DFT results

Within PET-OMat-S (machine-learned potential), Zn3InSe3S [P4/mmm] is found to have a conventional cell volume of 162.4 Å³ and a number of atoms in the cell of 8.
Within r2SCAN+SOC, CaPt₆B₂ [P6/mmm] is found to have a conventional cell volume of 146.5 Å³, a number of atoms in the cell of 9 and a volume per atom of 16.28 Å³.
Within LDA, Rb₂AsPS₄ [P1] is found to have a conventional cell volume (8 atoms) of 227.5 Å³.
B5Bi2As2Sb [R3m] was studied in HISS, where its conventional cell volume (hexagonal axes, 30 atoms) equals 503.7 Å³.
CsAlTe₂ [C2/c] was studied in SCAN, where its conventional cell volume (Z = 4) equals 662.2 Å³.
Zn₄TeSSe₂ [Cm] was studied in PBEsol, where its conventional cell volume (32 atoms) equals 729.0 Å³ and its volume per atom equals 22.78 Å³.
PaFe₄P₁₂ [Im3̄] was studied in r2SCAN, where its conventional cell volume (34 atoms) equals 466.5 Å³.
Within MACE-MPA-0 (machine-learned potential), Mg₂Zn₃O₅ [R3m] is found to have a conventional cell volume (hexagonal axes) of 370.0 Å³ and a number of formula units Z of 3.
BiSbS₃ [C2/m] was studied in LDA, where its conventional cell volume equals 464.4 Å³ and its number of formula units Z equals 4.
CuAgIn₄ [P4/mmm] was studied in r2SCAN-L, where its conventional cell volume equals 138.3 Å³, its number of atoms in the cell equals 6 and its volume per atom equals 23.05 Å³.
In₂TeSe [R3m] was studied in MACE-MPA-0+D3(BJ) (machine-learned potential), where its conventional cell volume (hexagonal axes) equals 391.4 Å³ and its number of formula units Z equals 3.
Within PBEsol, Mg2LaZn2 [I4/mmm] is found to have a conventional cell volume of 223.2 Å³, a number of formula units Z of 2 and a volume per atom of 22.32 Å³.